NiRhCu6 in P4/mmm, no. 123 was studied in DFT-r2SCAN, where its conventional cell volume equals 93.54 Å³ and its number of atoms in the cell equals 8.
NaTiO2 in R-3m, no. 166 was studied in DFT-PBEsol, where its volume of the conventional unit cell (hexagonal axes, 12 atoms) equals 155.6 Å³.
Within DFT-HSE06, Cs4PdPtTe4 in C2/m is found to have a unit cell volume of 778.8 Å³, a number of atoms in the cell of 20 and a volume per atom of 38.94 Å³.
Within r²SCAN+D4, RhTe in R-3m, no. 166 is found to have a cell volume (hexagonal axes) of 262.0 Å³, a number of atoms in the cell of 12 and a volume per atom of 21.83 Å³.
Within DFT-r2SCAN, Ca3MnC4 in C2/m, no. 12 is found to have a unit cell volume of 253.1 Å³ and a number of atoms in the cell of 16.
L21 Cu2HfAl was studied in DFT-r2SCAN, where its volume of the conventional unit cell (Z = 4) equals 233.8 Å³ and its volume per atom equals 14.61 Å³.
FeNbTe2 in P21/c was studied in r²SCAN+rVV10, where its cell volume (16 atoms) equals 380.8 Å³ and its volume per atom equals 23.80 Å³.
Within DFT-r2SCAN, tetragonal YOF is found to have a volume of the unit cell of 80.09 Å³ and a number of formula units Z of 2.
Ge3As2 in P-3m1, no. 164 was studied in DFT-r2SCAN, where its cell volume V equals 247.1 Å³ and its number of formula units Z equals 2.
LiRuCuSi in F-43m, no. 216 was studied in DFT-r2SCAN, where its volume of the unit cell (Z = 4) equals 185.1 Å³ and its volume per atom equals 11.57 Å³.
anatase-type ZrO2 was studied in WC, where its conventional cell volume (12 atoms) equals 169.2 Å³ and its volume per atom equals 14.10 Å³.
Within DFT-HSE06, BaSrMgAs2 in Cmc21 is found to have a volume of the conventional unit cell of 611.1 Å³, a number of atoms in the cell of 20 and a volume per atom of 30.55 Å³.
Within DFT-HSE06, Zr4SnC2Se in P-6m2, no. 187 is found to have a cell volume V (Z = 1) of 136.5 Å³.
InGaAl2N4 in Pm, no. 6 was studied in DFT-PBE, where its unit cell volume (8 atoms) equals 97.20 Å³ and its volume per atom equals 12.15 Å³.
Within PET-OMat-S (machine-learned potential), CuAg3Br4 in P-43m, no. 215 is found to have a unit-cell volume (8 atoms) of 232.8 Å³.
Within SevenNet-0 (machine-learned potential), Cd8S5SeTe2 in Pmm2, no. 25 is found to have a unit-cell volume of 463.4 Å³ and a number of formula units Z of 1.
C12H8N2Te4 in P-1 was studied in rVV10, where its cell volume equals 342.3 Å³, its number of formula units Z equals 1 and its volume per atom equals 13.16 Å³.
Within DFT-PBEsol, Ni3Pd3Sn2 in Pmm2, no. 25 is found to have a cell volume of 113.6 Å³ and a number of atoms in the cell of 8.
Mg2CdTe3 in Cc, no. 9 was studied in DFT-HSE06, where its cell volume equals 822.7 Å³ and its number of atoms in the cell equals 24.
Within DFT-r2SCAN, V6W5Ge in Immm, no. 71 is found to have a conventional cell volume of 344.2 Å³, a number of formula units Z of 2 and a volume per atom of 14.34 Å³.
Ru3As10P2 in P-1, no. 2 was studied in r²SCAN+D3(BJ)-ATM, where its conventional cell volume (Z = 1) equals 274.3 Å³.
V4PdAs in P4/mcc, no. 124 was studied in DFT-PBE, where its conventional cell volume (12 atoms) equals 174.4 Å³.
Cu6Si in R-3m, no. 166 was studied in DFT-r2SCAN, where its volume of the unit cell (hexagonal axes) equals 243.2 Å³ and its number of formula units Z equals 3.
Within PET-OMat-S (machine-learned potential), Cd2HgTe3 in Pmn21, no. 31 is found to have a unit-cell volume (12 atoms) of 439.1 Å³.
Within DFT-PBEsol, Sn4Cd2STe5 in P3m1, no. 156 is found to have a cell volume V of 340.7 Å³ and a number of atoms in the cell of 12.
Within DFT-r2SCAN, CaCu3Mn3RuO12 in R-3, no. 148 is found to have a unit cell volume (hexagonal axes) of 571.2 Å³ and a number of formula units Z of 3.
Within DFT-PBEsol, CdZnSe2 in R3m, no. 160 is found to have a conventional cell volume (hexagonal axes) of 301.7 Å³ and a number of atoms in the cell of 12.
B4 MgO was studied in PET-OMAD-S (machine-learned potential), where its volume of the unit cell (4 atoms) equals 47.59 Å³.
Within DFT-PBEsol, LuCuAl4Ge2 in R-3m, no. 166 is found to have a cell volume (hexagonal axes, 24 atoms) of 434.7 Å³.
Within PBEsol+D3(BJ), Mg5CdS3Se3 in Pmm2, no. 25 is found to have a cell volume (12 atoms) of 222.2 Å³.
SrCoO6I in P312, no. 149 was studied in DFT-r2SCAN, where its cell volume (Z = 1) equals 118.7 Å³ and its volume per atom equals 13.19 Å³.
Sc5AlN6 in C2/m was studied in DFT-r2SCAN, where its unit cell volume (Z = 2) equals 261.4 Å³.